## YB6 (space group Pm-3m)
optB88-vdW results
volume of the conventional unit cell (7 atoms): 68.50 Å³
volume per atom: 9.786 Å³

## Mg3Zr5Rh2Cd2 (space group F-43m)
r2SCAN results
volume of the conventional unit cell (Z = 8): 2031 Å³
volume per atom: 21.16 Å³